Q: What does r2SCAN give for Ca6SeS5 (space group No. 12) (at 600 K)?
A: The phonon frequency below which 50% of the heat is carried is 73 cm⁻¹ and the phonon frequency below which 90% of the heat is carried is 178 cm⁻¹.

Task: estimate the HSE06 result for K3Mn2SnCl9 (space group P-3m1).
Answer: calculated band gap 3.88 eV

Q: What does r2SCAN+rVV10 give for PtPuBr6 (platinum plutonium bromide) (space group No. 12)?
A: The effective mass of holes in the [10−1] direction is 0.67 m_0 and the effective mass of holes in the [101] direction is 30 m_0.

Task: estimate the r2SCAN with HSE06 band edges result for the V_Sn defect in Be2SnSiAs4 (space group No. 82) (in the growth that favours it most) (remark: further charges may be stable).
Answer: formation energy in the +2 charge state with the Fermi level at the valence band maximum 2.03 eV, formation energy in the +1 charge state with the Fermi level at the valence band maximum 2.01 eV, formation energy in the 0 charge state with the Fermi level at the valence band maximum 2.49 eV, formation energy in the -1 charge state with the Fermi level at the valence band maximum 3.73 eV, formation energy in the -2 charge state with the Fermi level at the valence band maximum 4.67 eV and formation energy in the -3 charge state with the Fermi level at the valence band maximum 5.95 eV

Task: estimate the r2SCAN result for RbNa2NbO4 (rubidium sodium niobium oxide) (space group No. 121).
Answer: formation energy relative to the convex hull 20 meV/atom, cohesive energy of the solid 4.98 eV/atom and density 3.57 g/cm^3

Q: What does r2SCAN give for Mg9InBi2 (space group P4/mmm)?
A: The partial DOS of In 5s states at E_F per eV and In atom is 0.035, the partial DOS of In 5p states at E_F per eV and In atom is 0.67, the partial DOS of Bi 6s states at E_F per eV and Bi atom is 0.019 and the partial DOS of Bi 6p states at E_F per eV and Bi atom is 0.30.

Task: estimate the HSE06 result for the (001) surface plane of Na2BeGeO4 (space group No. 14) (O-terminated, with Be beneath, from the bulk band edges).
Answer: surface electron affinity χ 1.47 eV

Task: estimate the r2SCAN+rVV10 result for CsBiSnI6 (cesium bismuth tin iodide) (space group No. 149).
Answer: atomic volume 49.9 Å^3/atom